Computed values

GeSi11 (P3m1) by GGA-PBEsol → cell volume (Z = 1) 242.9 Å³
CoPt2 (Immm) by r2SCAN meta-GGA → cell volume (6 atoms) 84.54 Å³
LiCdBi (F-43m) by PET-OMAD-S (machine-learned potential) → cell volume (Z = 4) 313.8 Å³
ScHf3Ti2 (P-62m) by GGA-PBEsol → cell volume 121.1 Å³, number of atoms in the cell 6
NaCu3TiSe4 (Cm) by HSE06 hybrid DFT → cell volume 786.2 Å³, number of atoms in the cell 36
fcc In by r2SCAN meta-GGA → cell volume 104.3 Å³, number of atoms in the cell 4, volume per atom 26.08 Å³
Na3LiWO5 (P-1) by r2SCAN meta-GGA → cell volume (Z = 2) 226.4 Å³, volume per atom 11.32 Å³
NbV3C2 (Imma) by r2SCAN meta-GGA → cell volume (24 atoms) 284.6 Å³, volume per atom 11.86 Å³
NbV3O10 (Pm) by r2SCAN+D3(BJ) → cell volume 161.8 Å³, number of atoms in the cell 14, volume per atom 11.56 Å³
Ti3Rh5 (P4/mmm) by GGA-PBEsol → cell volume 114.9 Å³, number of atoms in the cell 8, volume per atom 14.36 Å³
YGaAlN3 (Imm2) by GGA-PBEsol → cell volume (12 atoms) 155.7 Å³, volume per atom 12.98 Å³
Au2SnIn (P3m1) by GGA-PBEsol → cell volume (4 atoms) 92.77 Å³
Sc2CrO6 (I-42m) by GGA-PBEsol → cell volume 205.8 Å³, number of atoms in the cell 18
Li4Mn3NiO8 (C2/m) by PBE+U → cell volume 295.4 Å³, number of atoms in the cell 32
TaSi (Cmmm) by PET-MAD-S 1.6 (machine-learned potential) → cell volume 62.89 Å³, number of atoms in the cell 4
KNa3WO5 (C2/m) by r2SCANh → cell volume (Z = 4) 581.2 Å³